First-principles data

PBE run on titanium vanadium boride TiV2B6 (space group P6/mmm, hexagonal) finished: unit cell volume = 72.63 Å³, number of formula units Z = 1, volume per atom = 8.070 Å³
r²SCAN+rVV10 run on francium protactinium sulfide FrPaS3 (space group Pm-3m, cubic) finished: volume of the unit cell = 147.7 Å³, number of atoms in the cell = 5
LDA run on Ti-Nb compound Ti2Nb3 (space group R-3m, rhombohedral) finished: volume of the unit cell (hexagonal axes) = 248.7 Å³, number of atoms in the cell = 15, volume per atom = 16.58 Å³
r2SCAN run on GeIr4Te7 (space group R3, rhombohedral) finished: cell volume V (hexagonal axes, 36 atoms) = 794.9 Å³
HSE06 run on cinnabar mercuric telluride finished: unit-cell volume = 199.9 Å³, number of formula units Z = 3
MACE-MPA-0 (machine-learned potential) run on ScAlCTe (space group R3m, rhombohedral) finished: unit cell volume (hexagonal axes) = 256.1 Å³, number of formula units Z = 3
r²SCAN+rVV10 run on MoSCl (space group F-43m, cubic) finished: cell volume = 911.5 Å³, number of formula units Z = 16, volume per atom = 18.99 Å³
r2SCAN run on dysprosium manganese germanide DyMnGe (space group Pnma, orthorhombic) finished: volume of the conventional unit cell (12 atoms) = 236.9 Å³
r²SCANh run on Ga16Al16BiAs31 (space group Fmm2) finished: unit cell volume (256 atoms) = 5873 Å³
HSE06 run on Na-Pt-Bi compound Na2PtBi (space group F-43m, cubic) finished: volume of the unit cell = 332.5 Å³, number of atoms in the cell = 16, volume per atom = 20.78 Å³
PBE run on ordered PbZr0.5Ti0.5O3 (space group I4mm, tetragonal) finished: unit cell volume (20 atoms) = 281.5 Å³
MACE-MPA-0 (machine-learned potential) run on ZnTe (space group P63mc) finished: cell volume V (Z = 4) = 239.1 Å³
MACE-MPA-0 (machine-learned potential) run on HfAu8 (space group I4/mmm) finished: unit cell volume = 328.6 Å³, number of atoms in the cell = 18
PBEsol run on ordered In0.5Ga0.5P0.5Sb0.25As0.25 (space group P2, monoclinic) finished: unit cell volume (8 atoms) = 203.0 Å³
r2SCAN run on PbInBr3 (space group R3c) finished: cell volume (hexagonal axes) = 1159 Å³, number of atoms in the cell = 30
r2SCAN run on Pd-Ag-Au-Sn compound Pd6Ag3AuSn2 (space group Cm, monoclinic) finished: conventional cell volume = 397.0 Å³, number of atoms in the cell = 24, volume per atom = 16.54 Å³
PBEsol run on In4GaSb2As3 (space group R3m, rhombohedral) finished: unit-cell volume (hexagonal axes) = 886.7 Å³, number of formula units Z = 3
r²SCAN+SOC run on In5BAs4Sb2 (space group P3m1, trigonal) finished: unit cell volume = 339.8 Å³, number of formula units Z = 1
r2SCAN run on Nb3VAu2 (space group P1) finished: volume of the unit cell (Z = 1) = 102.5 Å³, volume per atom = 17.09 Å³
LDA run on In2PBr (space group P-6m2, hexagonal) finished: unit cell volume (8 atoms) = 254.6 Å³, volume per atom = 31.83 Å³
r2SCAN run on Nd3Os2O10 (space group C2/m) finished: volume of the unit cell (Z = 2) = 381.0 Å³
r2SCAN run on ordered Ge0.125Si0.875C (space group F-43m, cubic) finished: unit-cell volume = 673.3 Å³, number of atoms in the cell = 64
r2SCAN run on ordered Zr1.5Ti0.5PbN (space group P3m1, trigonal) finished: unit cell volume (8 atoms) = 138.2 Å³
PET-MAD-S 1.6 (machine-learned potential) run on PbGe5 (space group P21) finished: volume of the conventional unit cell (Z = 2) = 280.9 Å³